First-principles data

Nb3GeC2 (P63/mmc) / DFT (r2SCAN) / mean Bader basin volume (Nb) 12.4 Å³ / mean Bader basin volume (Ge) 19.7 Å³ / mean Bader basin volume (C) 11.4 Å³